AgTeF6 (space group P-31c) / DFT (r2SCAN) / N_4d(EF) of Ag in states/(eV·Ag atom) 0.28 / N_5s(EF) of Te in states/(eV·Te atom) 0.58 / N_5p(EF) of Te in states/(eV·Te atom) 0.011 / N_2p(EF) of F in states/(eV·F atom) 0.16
Sr3Au6Sn5 (space group Pmmn) / DFT (r2SCAN) / ρλ figure of merit along the worst transport axis 39.0 ×10⁻¹⁶ Ω m²
BaAuZn2Ga (space group I4mm) / rev-vdW-DF2 / DOS within ~0.2 eV of EF 0.539 states/eV per atom
CsRh3O6 (space group Cmcm), (001) surface / DFT (r2SCAN) / electron work function 2.6 eV
Ag(NH3)Br (space group P21/m) / r2SCAN+rVV10 / hole effective mass along [10−1] 1.4 m₀ / hole effective mass along a direction 25° from [101] 2.4 m₀ / hole effective mass along the b axis 2.6 m₀
Sb2S3 (space group R-3m) / r2SCAN + SOC (remark: The undoped crystal's own electrons and holes change the coefficient by 10 μV/K or more up to 10¹⁸ per cm³ at 600 K and up to 10¹⁹ at 900 K, and the second set's often at heavier doping and lower temperature too. Those values hang on the gap, and on giving electrons and holes the same relaxation time. r2SCAN usually makes a gap too narrow. HSE06 gives these bands a gap of 0.70 eV) / Seebeck coefficient at zero doping and T = 300 K -304 μV/K / Seebeck coefficient at zero doping and T = 600 K -88 μV/K / Seebeck coefficient at zero doping and T = 900 K -36 μV/K
Zn3TeS2 (space group Cc), F on Te's site / hybrid DFT (HSE06) / ε(+/-) − Ev 1.95 eV / Ec − ε(+/-) 0.63 eV
LaNiAl6 (space group P4/mmm) / DFT (r2SCAN) / spin polarization of the current (negative for minority spin) 0.00 % / minimum directional plasma frequency 3.55 eV / max. eigenvalue of the ωp tensor 4.50 eV / ρλ 23.2 10⁻¹⁶ Ω m² / resistivity × electron MFP, best axis 21.4 10⁻¹⁶ Ω m² / resistivity–mean free path product along the least favorable axis 27.9 10⁻¹⁶ Ω m²